r2SCAN gives Fe₂Pt₅Al [Cmmm, orthorhombic] a unit cell volume (Z = 2) of 230.6 Å³.
SevenNet-l3i5 (machine-learned potential) predicts that BeZnHgTe3 [Cc] has a unit-cell volume of 705.4 Å³ and a number of atoms in the cell of 24.
r2SCAN predicts that Sc₃OsCu₂ [P3̄m1, trigonal] has a volume of the unit cell of 200.9 Å³ and a number of formula units Z of 2.
PET-OMAD-S (machine-learned potential) predicts that Ta₂CuAl₅ [P4/mmm, tetragonal] has a conventional cell volume (8 atoms) of 122.7 Å³.